Computed values

Within DFT-r2SCAN, monoclinic CoPrC2 in No. 9 is found to have an electronic density of states at the Fermi level N(E_F) of 0.16 per eV per atom.

orthorhombic CuZr3C in No. 63 was studied in DFT-r2SCAN, where its electronic density of states at the Fermi level N(E_F) equals 0.49 per eV per atom.